W2NbC2 (R-3m); DFT (r2SCAN); unit-cell volume (hexagonal axes, 15 atoms): 179.4 Å³
AgLi3H4F8 (R-3m); DFT (PBEsol); volume of the conventional unit cell (hexagonal axes, Z = 3): 474.5 Å³; volume per atom: 9.885 Å³
CdCl2 (R-3m); HSE06+D3(BJ); volume of the conventional unit cell (hexagonal axes, Z = 6): 437.6 Å³
MnCuGd2O6 (P2_1/c); DFT (r2SCAN); conventional cell volume (20 atoms): 223.0 Å³
KLiO8I2 (R-3m); DFT (PBEsol); cell volume V (hexagonal axes): 575.2 Å³; number of formula units Z: 3; volume per atom: 15.98 Å³
MgPbCdZnTe4 (P2/m); MACE-MPA-0 (machine-learned potential); unit cell volume: 236.7 Å³; number of formula units Z: 1
CuAu3Pd (P3m1); PET-OMat-S (machine-learned potential); conventional cell volume (5 atoms): 93.13 Å³
In2HgTe2 (R-3m); r²SCAN+rVV10; cell volume V (hexagonal axes): 553.2 Å³; number of formula units Z: 3
AuCs2Br (P4/mmm); r²SCAN+rVV10; conventional cell volume (4 atoms): 151.8 Å³
Co2YLaSi4 (Amm2); DFT (r2SCAN); volume of the conventional unit cell (Z = 2): 272.2 Å³
CrNbN (P4/nmm); HSE12s; cell volume (6 atoms): 64.74 Å³; volume per atom: 10.79 Å³
IrRu3 (Pm-3m); DFT (r2SCAN); cell volume V: 54.80 Å³; number of atoms in the cell: 4